Simulation summary

cubic perovskite BaPaO3 by HSE06 => high-frequency relative permittivity 4.26, optical refractive index 2.06, optical anisotropy Δn 0.000, sub-bandgap reflectance 0.121, αel 11.3 Å³ per formula unit
RbZn4As3 (P4/mmm) by HSE06 => high-frequency relative permittivity 9.26, optical refractive index 3.04, optical anisotropy Δn 0.586, sub-bandgap reflectance 0.255, αel 31.4 Å³ per formula unit
Ba(IO3)2 (C2/c) by HSE06 => high-frequency relative permittivity 3.12, optical refractive index 1.77, optical anisotropy Δn 0.153, sub-bandgap reflectance 0.077, αel 16.6 Å³ per formula unit
YTa7O19 (P-6c2) by r2SCAN => high-frequency relative permittivity 5.06, phonon contribution to the static permittivity 33.5, optical refractive index 2.25, optical anisotropy Δn 0.061, sub-bandgap reflectance 0.148, αel 45.6 Å³ per formula unit
olivine-type Li2ZnCl4 by r2SCAN => high-frequency relative permittivity 2.84, phonon contribution to the static permittivity 5.38, optical refractive index 1.69, optical anisotropy Δn 0.043, sub-bandgap reflectance 0.065, αel 13.0 Å³ per formula unit
Ba2Hf7O16 (R-3) by r2SCAN => high-frequency relative permittivity 4.36, wavenumber of the lowest optical phonon at the Γ point 88 cm^-1, highest Γ-point phonon frequency including LO–TO splitting 772 cm^-1, mean wavenumber of the polar vibrational modes 241 cm^-1, minimum eigenvalue of the static dielectric tensor 19.4
LaAg2BiO2S2 (P4mm) by HSE06 => high-frequency relative permittivity 7.24, optical refractive index 2.69, optical anisotropy Δn 0.107, sub-bandgap reflectance 0.210, αel 23.7 Å³ per formula unit
Nd2Cu2O5 (Pbam) by r²SCAN and HSE06 => high-frequency relative permittivity 5.24, phonon contribution to the static permittivity 14.5, optical refractive index 2.29, optical anisotropy Δn 0.120, sub-bandgap reflectance 0.153, αel 15.0 Å³ per formula unit
Ag2MgO4 (I4_1/a) by r2SCAN (remark: has imaginary modes) => high-frequency relative permittivity 8.56, optical refractive index 2.92, optical anisotropy Δn 0.535, sub-bandgap reflectance 0.241, αel 13.6 Å³ per formula unit, highest LO frequency of the IR-active modes 650 cm^-1
Sr3ZnPdO6 (R-3c) by HSE06 => high-frequency relative permittivity 4.33, optical refractive index 2.08, optical anisotropy Δn 0.149, sub-bandgap reflectance 0.123, αel 18.6 Å³ per formula unit
MnGeS4 (C2/m) by r²SCAN+rVV10 and PBEsol+U => high-frequency relative permittivity 13.6, phonon contribution to the static permittivity 7.37, optical refractive index 3.68, optical anisotropy Δn 1.243, sub-bandgap reflectance 0.328, αel 22.1 Å³ per formula unit
CaB4O7 (Pmn21) by HSE06 => high-frequency relative permittivity 2.96, optical refractive index 1.72, optical anisotropy Δn 0.006, sub-bandgap reflectance 0.070, αel 9.13 Å³ per formula unit